Task: estimate the HSE06 hybrid DFT result for Fe$_2$Pd$_4$CuPt (No. 65).
Answer: unit cell volume 227.9 Å³ and number of atoms in the cell 16

Task: estimate the PET-OMat-S (machine-learned potential) result for PtNiSi$_2$ (No. 99).
Answer: unit cell volume 53.19 Å³ and number of atoms in the cell 4

Task: estimate the r2SCAN+D4 result for NO3Cl (P21).
Answer: unit-cell volume (Z = 2) 180.7 Å³

Q: What does MACE-MPA-0 (machine-learned potential) give for Ti$_6$AlSnC$_2$ (No. 225)?
A: The unit-cell volume is 586.4 Å³ and the number of atoms in the cell is 40.

Task: estimate the PET-OMAD-S (machine-learned potential) result for CdIn$_2$SnAs$_3$P (No. 1).
Answer: volume of the unit cell (16 atoms) 438.3 Å³

Task: estimate the DFT (PBEsol) result for ordered Sn$_{0.5}$Ge$_{0.5}$C$_3$ (No. 156).
Answer: unit-cell volume (8 atoms) 77.00 Å³ and volume per atom 9.626 Å³

Task: estimate the DFT (PBEsol) result for Zn$_2$Cd$_3$S$_3$Se$_2$ (No. 44).
Answer: conventional cell volume 474.1 Å³ and number of formula units Z 2

Q: What does HSE06 hybrid DFT give for Sr2HfPtO6 (Fm-3m)?
A: The volume of the conventional unit cell (Z = 4) is 517.4 Å³ and the volume per atom is 12.93 Å³.

Task: estimate the r2SCAN meta-GGA result for Li$_4$Mn$_3$O$_7$ (No. 1).
Answer: unit cell volume 120.0 Å³ and number of formula units Z 1

Task: estimate the DFT-LDA result for YCuOTe (No. 129).
Answer: unit cell volume 138.5 Å³ and number of formula units Z 2

Q: What does DFT-LDA give for Ag$_2$TaNbO$_6$ (No. 148)?
A: The cell volume V (hexagonal axes) is 349.0 Å³, the number of formula units Z is 3 and the volume per atom is 11.63 Å³.

Task: estimate the DFT (PBEsol) result for AgGa$_2$BiSe$_2$ (No. 119).
Answer: unit cell volume 322.6 Å³ and number of formula units Z 2